Q: What does r²SCAN+rVV10 with HSE06 band edges give for the Na2Se(111)/CdSiAs2(110) heterointerface?
A: The band offset VBM(Na2Se) − VBM(CdSiAs2) is -0.28 eV and the band offset CBM(Na2Se) − CBM(CdSiAs2) is 1.22 eV.

Q: What does r²SCAN+rVV10 with HSE06 band edges give for the Bi2TeO5(100)/Cu3TaSe4(110) heterointerface?
A: The band offset VBM(Bi2TeO5) − VBM(Cu3TaSe4) is -1.44 eV and the band offset CBM(Bi2TeO5) − CBM(Cu3TaSe4) is -0.75 eV.

Task: estimate the r²SCAN+rVV10 with HSE06 band edges result for the CaCN2(11-20)/hexagonal MoTe2(0001) heterointerface.
Answer: band offset VBM(CaCN2) − VBM(MoTe2) -0.225 eV and band offset CBM(CaCN2) − CBM(MoTe2) 3.42 eV

Q: What does r²SCAN+rVV10 with HSE06 band edges give for the hexagonal MoTe2(0001)/CdTe(111)B heterointerface?
A: The band offset VBM(MoTe2) − VBM(CdTe) is -0.34 eV and the band offset CBM(MoTe2) − CBM(CdTe) is -0.43 eV.
When the interface of MoTe2 with CdTe (zincblende) is measured, the valence band offset is 0.03 eV (MoTe2's edge is the higher, textured CdTe(111) film on MoTe2(0001), photoemission).

Task: estimate the r²SCAN+rVV10 with HSE06 band edges result for Fm-3m ZrO2(111) on Pnnm OsSb2(110).
Answer: band offset VBM(ZrO2) − VBM(OsSb2) -2.72 eV and band offset CBM(ZrO2) − CBM(OsSb2) 1.39 eV

Q: What does r²SCAN+rVV10 with HSE06 band edges give for I4/mmm CaO2(001) on P42/mnm MgSb2O6(001), fit 2?
A: The band offset VBM(CaO2) − VBM(MgSb2O6) is 0.244 eV and the band offset CBM(CaO2) − CBM(MgSb2O6) is 2.08 eV.

Task: estimate the r²SCAN+rVV10 with HSE06 band edges result for Fm-3m CaTe(100) on P63mc BeO(11-20).
Answer: band offset VBM(CaTe) − VBM(BeO) 4.16 eV and band offset CBM(CaTe) − CBM(BeO) -3.41 eV

Q: What does r²SCAN+rVV10 with HSE06 band edges give for I-4 Cu2ZnSnS4(001) on I4/mmm SrO2(001)?
A: The band offset VBM(Cu2ZnSnS4) − VBM(SrO2) is 1.33 eV and the band offset CBM(Cu2ZnSnS4) − CBM(SrO2) is -2.05 eV.

Q: What does r²SCAN+rVV10 with HSE06 band edges give for Cmc21 Ag2GeS3(100) on Cmcm CaSO4(100)?
A: The band offset VBM(Ag2GeS3) − VBM(CaSO4) is 2.84 eV and the band offset CBM(Ag2GeS3) − CBM(CaSO4) is -3.76 eV.

Task: estimate the r²SCAN+rVV10 with HSE06 band edges result for the Sr2SnS4(100)/SiC(110) (F-43m) heterointerface.
Answer: band offset VBM(Sr2SnS4) − VBM(SiC) -0.89 eV and band offset CBM(Sr2SnS4) − CBM(SiC) 0.47 eV

Q: What does r²SCAN+rVV10 with HSE06 band edges give for the YF3(111)/SnO2(100) heterointerface?
A: The band offset VBM(YF3) − VBM(SnO2) is -1.78 eV and the band offset CBM(YF3) − CBM(SnO2) is 5.68 eV.

Task: estimate the r²SCAN+rVV10 with HSE06 band edges result for the GaAs(110)/Ba3As14(010) heterointerface.
Answer: band offset VBM(GaAs) − VBM(Ba3As14) 0.257 eV and band offset CBM(GaAs) − CBM(Ba3As14) -0.195 eV

Q: What does r²SCAN+rVV10 with HSE06 band edges give for Fm-3m PbTe(100) on Ia-3 In2O3(100)?
A: The band offset VBM(PbTe) − VBM(In2O3) is 2.66 eV and the band offset CBM(PbTe) − CBM(In2O3) is 0.447 eV.

Q: What does r²SCAN+rVV10 with HSE06 band edges give for the rhombohedral Al2O3(0001)/Mg3Sb2(10-11) heterointerface?
A: The band offset VBM(Al2O3) − VBM(Mg3Sb2) is -2.89 eV and the band offset CBM(Al2O3) − CBM(Mg3Sb2) is 4.78 eV.

Q: What does r²SCAN+rVV10 with HSE06 band edges give for the BaS3(001)/RbBr(100) heterointerface?
A: The band offset VBM(BaS3) − VBM(RbBr) is 0.0797 eV and the band offset CBM(BaS3) − CBM(RbBr) is -2.83 eV.

Task: estimate the r²SCAN+rVV10 with HSE06 band edges result for the RbLaO2(10-14)/BaF2(111) heterointerface, fit 2.
Answer: band offset VBM(RbLaO2) − VBM(BaF2) 3.87 eV and band offset CBM(RbLaO2) − CBM(BaF2) -0.217 eV

Q: What does r²SCAN+rVV10 with HSE06 band edges give for the AgScO2(0001)/BaMgF4(010) heterointerface?
A: The band offset VBM(AgScO2) − VBM(BaMgF4) is 4.34 eV and the band offset CBM(AgScO2) − CBM(BaMgF4) is -1.60 eV.

Task: estimate the r²SCAN+rVV10 with HSE06 band edges result for the Sr2GeSe4(010)/Ta3N5(001) heterointerface.
Answer: band offset VBM(Sr2GeSe4) − VBM(Ta3N5) -0.30 eV and band offset CBM(Sr2GeSe4) − CBM(Ta3N5) 0.10 eV

Q: What does r²SCAN+rVV10 with HSE06 band edges give for the ZnSnP2(110)/AlInP2(112) [zincblende (110)] heterointerface, fit 2 (remark: not checked against measurements)?
A: The band offset VBM(ZnSnP2) − VBM(AlInP2) is 0.32 eV and the band offset CBM(ZnSnP2) − CBM(AlInP2) is -0.14 eV.

Task: estimate the r²SCAN+rVV10 with HSE06 band edges result for the NaBr(100)/GaSb(110) heterointerface.
Answer: band offset VBM(NaBr) − VBM(GaSb) -3.19 eV and band offset CBM(NaBr) − CBM(GaSb) 1.53 eV

Q: What does r²SCAN+rVV10 with HSE06 band edges give for the Ba3As2O8(0001)/InP(110) heterointerface?
A: The band offset VBM(Ba3As2O8) − VBM(InP) is -2.22 eV and the band offset CBM(Ba3As2O8) − CBM(InP) is 2.67 eV.

Q: What does r²SCAN+rVV10 give for the CdSnP2(110)/InGaAs2(112) [zincblende (110)] heterointerface, fit 2 (remark: not checked against measurements)?
A: The band offset VBM(CdSnP2) − VBM(InGaAs2) is -0.36 eV and the band offset CBM(CdSnP2) − CBM(InGaAs2) is 0.24 eV.

Task: estimate the r²SCAN+rVV10 with HSE06 band edges result for the Ba2TiO4(001)/SnS2(0001) heterointerface.
Answer: band offset VBM(Ba2TiO4) − VBM(SnS2) 1.24 eV and band offset CBM(Ba2TiO4) − CBM(SnS2) 4.72 eV

Q: What does r²SCAN+rVV10 with HSE06 band edges give for the Ge4As2Te7(0001)/TaON(100) heterointerface?
A: The band offset VBM(Ge4As2Te7) − VBM(TaON) is 2.62 eV and the band offset CBM(Ge4As2Te7) − CBM(TaON) is -0.292 eV.

Task: estimate the r²SCAN+rVV10 with HSE06 band edges result for the TlInS2(0001)/Ca3AsN(110) heterointerface.
Answer: band offset VBM(TlInS2) − VBM(Ca3AsN) -0.908 eV and band offset CBM(TlInS2) − CBM(Ca3AsN) -1.75 eV

Task: estimate the r²SCAN+rVV10 with HSE06 band edges result for Fm-3m PbSe(110) on Pnma SrTa2O6(001).
Answer: band offset VBM(PbSe) − VBM(SrTa2O6) 3.45 eV

Task: estimate the r²SCAN+rVV10 with HSE06 band edges result for the Ca2SnO4(101)/SrTiO3(110) heterointerface.
Answer: band offset VBM(Ca2SnO4) − VBM(SrTiO3) -0.460 eV and band offset CBM(Ca2SnO4) − CBM(SrTiO3) 0.679 eV

Q: What does r²SCAN+rVV10 with HSE06 band edges give for the Fe2O3(0001)/InP(111)B heterointerface?
A: The band offset VBM(Fe2O3) − VBM(InP) is -1.23 eV and the band offset CBM(Fe2O3) − CBM(InP) is 0.833 eV.

Q: What does r²SCAN+rVV10 give for the AlGaAs2(100) [zincblende (110)]/AlAs(110) heterointerface (remark: not checked against measurements)?
A: The band offset VBM(AlGaAs2) − VBM(AlAs) is 0.28 eV and the band offset CBM(AlGaAs2) − CBM(AlAs) is -0.02 eV.

Q: What does r²SCAN+rVV10 with HSE06 band edges give for the PtO2(100)/Si(110) heterointerface, fit 2?
A: The band offset VBM(PtO2) − VBM(Si) is -0.768 eV and the band offset CBM(PtO2) − CBM(Si) is 0.230 eV.

Task: estimate the r²SCAN+rVV10 with HSE06 band edges result for the YAlO3(001)/GaP(110) heterointerface.
Answer: band offset VBM(YAlO3) − VBM(GaP) -3.52 eV and band offset CBM(YAlO3) − CBM(GaP) 1.62 eV

Q: What does r²SCAN+rVV10 with HSE06 band edges give for I-42d AgAlTe2(110) on Pca21 ZrO2(110)?
A: The band offset VBM(AgAlTe2) − VBM(ZrO2) is 3.25 eV and the band offset CBM(AgAlTe2) − CBM(ZrO2) is -0.29 eV.